Calculated properties

crystal, symmetry, functional, result
SnHPO3, "Cc, monoclinic", r²SCAN+rVV10, number of electrons in occupied 3p states per P atom 1.5; occupied P 3p band center relative to the valence band maximum -6.39 eV; number of electrons in occupied 2p states per O atom 5.0; occupied O 2p band center relative to the valence band maximum -3.98 eV
PuK2CsF6, "R3, rhombohedral", r²SCAN+U, number of electrons in occupied 5f states per Pu atom 5.2; occupied Pu 5f band center relative to the valence band maximum -0.37 eV; number of electrons in occupied 2p states per F atom 5.6; occupied F 2p band center relative to the valence band maximum -4.88 eV
AlGaAu, "P4/nmm, tetragonal", r2SCAN meta-GGA, number of electrons in occupied 3p states per Al atom 2.1; Al 3p-band center vs. E_F (occupied states) -4.07 eV
ScCu2In, P63/mmc, r2SCAN meta-GGA, number of electrons in occupied 3d states per Sc atom 1.9; Sc 3d-band center vs. E_F (occupied states) -1.97 eV; number of electrons in occupied 3d states per Cu atom 9.7; Cu 3d-band center vs. E_F (occupied states) -3.31 eV; number of electrons in occupied 5s states per In atom 1.3; In 5s-band center vs. E_F (occupied states) -6.17 eV
ordered Ba0.05Sr0.2Ca0.75, "P4/mmm, tetragonal", r2SCAN meta-GGA, number of electrons in occupied 5p states per Ba atom 6.0; Ba 5p-band center vs. E_F (occupied states) -14.32 eV
Y2Cr4Al3C3, C2/c, r2SCAN meta-GGA, number of electrons in occupied 4d states per Y atom 2.2; number of electrons in occupied 3d states per Cr atom 5.0; Cr 3d-band center vs. E_F (occupied states) -2.28 eV; number of electrons in occupied 3p states per Al atom 2.4; Al 3p-band center vs. E_F (occupied states) -3.01 eV; number of electrons in occupied 2p states per C atom 3.2
Ti2PdN, P63/mmc, r2SCAN meta-GGA, number of electrons in occupied 3d states per Ti atom 2.7; Ti 3d-band center vs. E_F (occupied states) -2.60 eV; number of electrons in occupied 4d states per Pd atom 9.2; Pd 4d-band center vs. E_F (occupied states) -3.44 eV; number of electrons in occupied 2p states per N atom 4.1; N 2p-band center vs. E_F (occupied states) -5.64 eV
AuAg2Sr, "R3m, rhombohedral", r2SCAN meta-GGA, number of electrons in occupied 4d states per Ag atom 9.9; Ag 4d-band center vs. E_F (occupied states) -4.77 eV; number of electrons in occupied 5d states per Au atom 9.8; Au 5d-band center vs. E_F (occupied states) -4.38 eV
GaCa3Na3Sb4, "P6_3mc, hexagonal", r²SCAN+rVV10, number of electrons in occupied 4s states per Ga atom 1.1; occupied Ga 4s band center relative to the valence band maximum -7.42 eV; number of electrons in occupied 4p states per Ga atom 2.3; number of electrons in occupied 5s states per Sb atom 1.7; occupied Sb 5s band center relative to the valence band maximum -8.89 eV; number of electrons in occupied 5p states per Sb atom 4.5
Pb5MnSb2O11, Cmcm, r²SCAN+U, number of electrons in occupied 6s states per Pb atom 1.8; occupied Pb 6s band center relative to the valence band maximum -6.13 eV; number of electrons in occupied 6p states per Pb atom 1.1; occupied Pb 6p band center relative to the valence band maximum -3.39 eV; number of electrons in occupied 3d states per Mn atom 5.2; occupied Mn 3d band center relative to the valence band maximum -2.20 eV
ordered Nb2Ga0.5Al0.5C, "P-6m2, hexagonal", r2SCAN meta-GGA, number of electrons in occupied 4d states per Nb atom 4.1; Nb 4d-band center vs. E_F (occupied states) -3.22 eV; number of electrons in occupied 4s states per Ga atom 1.1; Ga 4s-band center vs. E_F (occupied states) -6.46 eV; number of electrons in occupied 4p states per Ga atom 2.1; Ga 4p-band center vs. E_F (occupied states) -3.00 eV
InAuEr, "P-62m, hexagonal", r2SCAN meta-GGA, number of electrons in occupied 5p states per In atom 2.4; In 5p-band center vs. E_F (occupied states) -2.93 eV
zircon-type CrEuO4, -, r2SCAN meta-GGA, number of electrons in occupied 2p states per O atom 4.7; O 2p-band center vs. E_F (occupied states) -4.64 eV
ZnMnCr2, "P4mm, tetragonal", r2SCAN meta-GGA, number of electrons in occupied 3d states per Cr atom 5.1; Cr 3d-band center vs. E_F (occupied states) -2.50 eV; number of electrons in occupied 3d states per Mn atom 5.6; Mn 3d-band center vs. E_F (occupied states) -3.58 eV; number of electrons in occupied 3d states per Zn atom 9.9; Zn 3d-band center vs. E_F (occupied states) -7.82 eV
Pd6Fe2B, "Fm-3m, cubic", r2SCAN meta-GGA, number of electrons in occupied 3d states per Fe atom 6.3; Fe 3d-band center vs. E_F (occupied states) -3.98 eV; number of electrons in occupied 4d states per Pd atom 9.3; Pd 4d-band center vs. E_F (occupied states) -3.46 eV; number of electrons in occupied 2p states per B atom 2.3; B 2p-band center vs. E_F (occupied states) -5.58 eV
BaBiAlSe4, P21/m, r²SCAN+rVV10, number of electrons in occupied 4p states per Se atom 4.8; occupied Se 4p band center relative to the valence band maximum -1.96 eV
Mg4Ni2Sn5, P2/m, r2SCAN meta-GGA, number of electrons in occupied 3d states per Ni atom 9.1; Ni 3d-band center vs. E_F (occupied states) -1.70 eV; number of electrons in occupied 5s states per Sn atom 1.7; Sn 5s-band center vs. E_F (occupied states) -7.23 eV; number of electrons in occupied 5p states per Sn atom 3.0; Sn 5p-band center vs. E_F (occupied states) -3.18 eV
In4AgCu, "I4/mcm, tetragonal", r2SCAN meta-GGA, number of electrons in occupied 3d states per Cu atom 9.7; Cu 3d-band center vs. E_F (occupied states) -3.35 eV; number of electrons in occupied 4d states per Ag atom 9.7; Ag 4d-band center vs. E_F (occupied states) -5.40 eV; number of electrons in occupied 5s states per In atom 1.2; In 5s-band center vs. E_F (occupied states) -5.19 eV
ZnRhSrBa, "R3m, rhombohedral", r²SCAN+rVV10, number of electrons in occupied 5p states per Ba atom 6.0; Ba 5p-band center vs. E_F (occupied states) -14.08 eV; number of electrons in occupied 4d states per Rh atom 9.0; Rh 4d-band center vs. E_F (occupied states) -1.93 eV; number of electrons in occupied 3d states per Zn atom 10; Zn 3d-band center vs. E_F (occupied states) -7.24 eV
Zn3V4Sc2C3, "C2/c, monoclinic", r2SCAN meta-GGA, number of electrons in occupied 3d states per Sc atom 1.9; Sc 3d-band center vs. E_F (occupied states) -2.32 eV; number of electrons in occupied 3d states per V atom 3.9; V 3d-band center vs. E_F (occupied states) -2.31 eV; number of electrons in occupied 3d states per Zn atom 9.9; Zn 3d-band center vs. E_F (occupied states) -7.15 eV
SnPd2La, "Pnma, orthorhombic", r2SCAN meta-GGA, number of electrons in occupied 5s states per Sn atom 1.3; Sn 5s-band center vs. E_F (occupied states) -7.96 eV; number of electrons in occupied 5p states per Sn atom 2.8; Sn 5p-band center vs. E_F (occupied states) -2.87 eV
Ag6GeF12, "R-3, rhombohedral", r2SCAN meta-GGA, number of electrons in occupied 4d states per Ag atom 9.7; Ag 4d-band center vs. E_F (occupied states) -1.74 eV; number of electrons in occupied 4s states per Ge atom 0.5; Ge 4s-band center vs. E_F (occupied states) -9.41 eV; number of electrons in occupied 4p states per Ge atom 0.7; Ge 4p-band center vs. E_F (occupied states) -6.65 eV
AuTi2Zr, "P4_2/mmc, tetragonal", r2SCAN meta-GGA, number of electrons in occupied 4d states per Zr atom 3.3; Zr 4d-band center vs. E_F (occupied states) -1.65 eV; number of electrons in occupied 3d states per Ti atom 2.9; Ti 3d-band center vs. E_F (occupied states) -1.08 eV; number of electrons in occupied 5d states per Au atom 9.4; Au 5d-band center vs. E_F (occupied states) -5.37 eV
SrPd3AuIn, P-6m2, r2SCAN meta-GGA, number of electrons in occupied 5p states per In atom 2.1; In 5p-band center vs. E_F (occupied states) -3.19 eV
ordered Cs0.5Rb0.5TlI4, "I-4, tetragonal", r²SCAN+rVV10, number of electrons in occupied 5p states per Cs atom 6.0; occupied Cs 5p band center relative to the valence band maximum -7.14 eV; number of electrons in occupied 4p states per Rb atom 6.0; occupied Rb 4p band center relative to the valence band maximum -9.90 eV; number of electrons in occupied 6s states per Tl atom 1.3; occupied Tl 6s band center relative to the valence band maximum -6.00 eV
Sr2CuGe2Si, Fmmm, r2SCAN meta-GGA, number of electrons in occupied 3d states per Cu atom 9.8; Cu 3d-band center vs. E_F (occupied states) -3.29 eV; number of electrons in occupied 4s states per Ge atom 1.5; Ge 4s-band center vs. E_F (occupied states) -8.78 eV; number of electrons in occupied 4p states per Ge atom 3.5; Ge 4p-band center vs. E_F (occupied states) -2.66 eV
BaSiSe3, "P2_1/c, monoclinic", r²SCAN+rVV10, number of electrons in occupied 5p states per Ba atom 6.0; occupied Ba 5p band center relative to the valence band maximum -12.45 eV; number of electrons in occupied 3p states per Si atom 2.3; number of electrons in occupied 4p states per Se atom 4.8; occupied Se 4p band center relative to the valence band maximum -1.81 eV
Y2Ni3Ge4, Cmce, r2SCAN meta-GGA, number of electrons in occupied 4d states per Y atom 2.3; Y 4d-band center vs. E_F (occupied states) -2.91 eV; number of electrons in occupied 3d states per Ni atom 8.9; Ni 3d-band center vs. E_F (occupied states) -2.12 eV; number of electrons in occupied 4s states per Ge atom 1.4; Ge 4s-band center vs. E_F (occupied states) -8.97 eV
InFeLa2O6, "P2_1/c, monoclinic", r²SCAN+U, number of electrons in occupied 5d states per La atom 1.1; occupied La 5d band center relative to the valence band maximum -2.89 eV; number of electrons in occupied 4f states per La atom 0.2; occupied La 4f band center relative to the valence band maximum -2.05 eV; number of electrons in occupied 3d states per Fe atom 5.6; occupied Fe 3d band center relative to the valence band maximum -5.79 eV
SnIn2Se4, "P-42m, tetragonal", r²SCAN+rVV10, number of electrons in occupied 4p states per Se atom 4.5; occupied Se 4p band center relative to the valence band maximum -3.16 eV
C3H6ClNO, "P2_1/c, monoclinic", r²SCAN+rVV10, number of electrons in occupied 2p states per C atom 2.6; occupied C 2p band center relative to the valence band maximum -4.68 eV; number of electrons in occupied 1s states per H atom 0.6; occupied H 1s band center relative to the valence band maximum -5.42 eV; number of electrons in occupied 2p states per O atom 4.7; occupied O 2p band center relative to the valence band maximum -2.39 eV
Ni2MnY2, "Immm, orthorhombic", r2SCAN meta-GGA, number of electrons in occupied 4d states per Y atom 2.2; Y 4d-band center vs. E_F (occupied states) -2.06 eV; number of electrons in occupied 3d states per Mn atom 5.5; Mn 3d-band center vs. E_F (occupied states) -3.08 eV; number of electrons in occupied 3d states per Ni atom 8.9; Ni 3d-band center vs. E_F (occupied states) -2.07 eV